Computed values

According to vdW-DF3-opt2, trigonal MoSn2S5Se [P3m1, #156] has a unit cell volume (9 atoms) of 193.1 Å³.

According to PBEsol, Cu3Nb2O8 [P-1] (remark: not the ground state) has a volume of the unit cell (Z = 1) of 148.5 Å³.

At the PET-OMAD-S (machine-learned potential) level, tetragonal K2SnCl6 [P4/mnc] shows a unit-cell volume of 495.8 Å³ and a number of atoms in the cell of 18.

According to SevenNet-l3i5 (machine-learned potential), MoAu5 [P-62m] has a conventional cell volume (6 atoms) of 107.7 Å³.

According to PET-OMat-S (machine-learned potential), tetragonal Fe3Pt2Pd [P4/mmm, #123] has a unit cell volume (Z = 1) of 83.55 Å³ and a volume per atom of 13.92 Å³.

At the SevenNet-0 (machine-learned potential) level, orthorhombic YbPd4Pt [Cmmm, #65] shows a unit-cell volume (Z = 2) of 218.7 Å³ and a volume per atom of 18.22 Å³.

At the PBE level, Heusler Pd2MnSn shows a unit cell volume (16 atoms) of 265.1 Å³ and a volume per atom of 16.57 Å³.

According to PBEsol, tetragonal SrCaRu2O6 [I-42m, #121] has a unit-cell volume of 231.4 Å³, a number of formula units Z of 2 and a volume per atom of 11.57 Å³.

At the r2SCANh level, alpha-LiMgP shows a cell volume V of 214.1 Å³ and a number of atoms in the cell of 12.

At the PBEsol level, rocksalt NaF shows a cell volume V (8 atoms) of 99.12 Å³.

At the r2SCAN level, hexagonal La2Mg6Ge3 [P-62m, #189] shows a unit-cell volume of 258.1 Å³ and a number of formula units Z of 1.

According to r2SCAN, cubic NaPb3 [Pm-3m, #221] has a unit cell volume (Z = 1) of 116.6 Å³.

According to PET-OMAD-S (machine-learned potential), GaScBN3 [P3m1] has a unit cell volume of 62.54 Å³ and a number of formula units Z of 1.

According to PET-OMat-S (machine-learned potential), YSi [P21/m] has a volume of the conventional unit cell (4 atoms) of 86.82 Å³ and a volume per atom of 21.70 Å³.

According to LDA, cubic NaTaO3 [Pm-3m] has a unit cell volume of 60.20 Å³ and a number of formula units Z of 1.

According to PBEsol, TiSn2GeO8 [P-1] has a unit cell volume (12 atoms) of 132.3 Å³ and a volume per atom of 11.03 Å³.

According to r2SCAN+U, K2Ni2Si2O7 [C2/m] has a conventional cell volume (Z = 2) of 358.0 Å³.

According to r2SCAN+rVV10, monoclinic Ga6S7 [P21/m, #11] has a unit cell volume of 488.3 Å³ and a number of atoms in the cell of 26.

At the r2SCAN level, tetragonal Fe11Co5 [P4/mmm, #123] shows a unit cell volume of 183.0 Å³, a number of formula units Z of 1 and a volume per atom of 11.44 Å³.

According to r2SCAN, Ti6ReOs4Bi [P4/nmm] has a cell volume V (Z = 2) of 413.0 Å³.

According to SevenNet-l3i5 (machine-learned potential), tetragonal CdZnGe2Sb4 [I-4, #82] has a conventional cell volume (16 atoms) of 501.6 Å³.

According to r2SCAN+rVV10, monoclinic NiHfSe4 [P2, #3] has a cell volume V (30 atoms) of 648.9 Å³.

At the optPBE-vdW level, rhombohedral Zn2SbFe3O8 [R-3m, #166] shows a unit cell volume (hexagonal axes, 42 atoms) of 490.7 Å³ and a volume per atom of 11.68 Å³.

At the PET-MAD-S 1.6 (machine-learned potential) level, monoclinic Al3GaO6 [Cm, #8] shows a cell volume of 193.8 Å³ and a number of atoms in the cell of 20.